- LuFe4Al8 (I4/mmm): r2SCAN meta-GGA unit cell volume 373.4 Å³, number of formula units Z 2, volume per atom 14.36 Å³
- Pd8Ge (I4/mmm, No. 139): r2SCAN+rVV10 unit cell volume (18 atoms) 263.0 Å³
- ZrHf3C4 (Cmmm, No. 65): HSE03 unit cell volume (16 atoms) 201.7 Å³
- YBiO3 (R-3, No. 148): MACE-MPA-0 (machine-learned potential) unit cell volume (hexagonal axes, Z = 6) 484.1 Å³
- Co4ZnGa3 (R-3m, No. 166): MACE-MPA-0 (machine-learned potential) unit cell volume (hexagonal axes, 24 atoms) 287.4 Å³, volume per atom 11.98 Å³
- TaCoAs (Pnma, No. 62): r2SCAN meta-GGA unit cell volume 165.1 Å³, number of atoms in the cell 12
- GaAlPSb (I212121): DFT-LDA unit cell volume 380.3 Å³, number of formula units Z 4
- FeTiSbO6 (P4_2nm, No. 102): PBE+U unit cell volume (Z = 2) 202.3 Å³